With HSE12s, we obtain for Ag3Ir2 (R-3m) a unit cell volume (hexagonal axes, Z = 3) of 235.2 Å³.